Pd6Fe (space group C2/m, no. 12) / r2SCAN / Js 0.62 T / P(EF) -61 %